Simulation summary

C11H15N3O7 in P-1; r2SCAN+rVV10; formation enthalpy: -0.32 eV per atom
CaLiP in P63/mmc; SCAN+rVV10; formation enthalpy: -1.18 eV per atom